DFT results

1. CH4 [I-43m]: HSE06+D3 (remark: doubtful: two programs disagree under rev-vdW-DF2) cell volume 93.83 Å³, number of formula units Z 2
2. Y2Fe7 [R-3m]: r²SCAN cell volume (hexagonal axes) 836.5 Å³, number of formula units Z 6